DFT results

[DFT-r2SCAN] Yb2Au3Sn2 [R-3m]: density of states at the Fermi level = 0.60 per eV per atom
[r2SCAN+rVV10] ClH₂O₂Tm [Pnma]: intralayer electron effective mass = 1.0 m0, electron effective mass for density of states calculations = 1.0 m0, effective density of states at the conduction band edge at 300 K = 2.5e+19 cm^-3, E_CB2 − E_CB1 = 0.28 eV, hole eff. mass = 1.6 m0, in-plane hole effective mass = 1.3 m0